Ni2MnGa (I4/mmm) was studied in r²SCAN, where its single-axis rms displacement u_rms (Ni, 0 K) equals 0.042 angstrom, its single-axis rms displacement u_rms (Mn, 0 K) equals 0.041 angstrom and its single-axis rms displacement u_rms (Ga, 0 K) equals 0.039 angstrom.
Within r2SCAN with spin–orbit coupling, WO(P2O7) (Pnma) is found to have a r2SCAN band gap with spin-orbit coupling of 2.45 eV.
Within r²SCAN, Ta3Mn (P4/mmm) is found to have a stiffness coefficient c11 of 346 GPa, a stiffness coefficient c12 of 179 GPa, a stiffness coefficient c13 of 165 GPa, a stiffness coefficient c33 of 290 GPa, a stiffness coefficient c44 of 96.0 GPa and a stiffness coefficient c66 of 73.9 GPa.
Within HSE06, Sr7Ru12O36(O2)2 (P-1) is found to have a computed smallest direct gap of 1.46 eV.
Within r²SCAN, Ti2Cu3Ni (Cmmm) is found to have a lowest optical phonon frequency at Γ (imaginary shown as negative) of 77.78 cm⁻¹.
Within r2SCAN+rVV10, C10H8Er2N4O14S (C2/c) (remark: 4f levels left out) is found to have a layer exfoliation energy of 46.5 meV Å⁻², a per-atom exfoliation energy of 50 meV per atom, a single-layer ionization energy (IE) of 6.15 eV and an E_vac − E_CBM (monolayer) of 2.28 eV.
Within r²SCAN, ScIrO4(210) surface (P2_1/c) is found to have a surface energy per unit area of 1.4 J m-2.
Within PBEsol+U, CuMg3O4 (R-3m) is found to have a density of states N(E) averaged over approximately EF ± 0.2 eV of 0.486 states/eV per atom, a spin polarisation of the electronic states near the Fermi level of -100 % and a maximum local spin moment of 0.550 μB.